Computed values

We ran PBE on tetragonal HfMnP in P4/nmm and found that its cell volume (Z = 2) is 86.72 Å³. We ran r2SCAN0 on lawsonite (CaAl2Si2O7(OH)2·H2O) in Cmcm and found that its cell volume is 664.2 Å³ and its number of atoms in the cell is 76. We ran HSE06 on LiNbO3-type zinc metatitanate and found that its cell volume (hexagonal axes, Z = 6) is 307.9 Å³. We ran PBEsol on monoclinic Co3AlCu3 in Cm and found that its cell volume is 160.6 Å³ and its number of atoms in the cell is 14.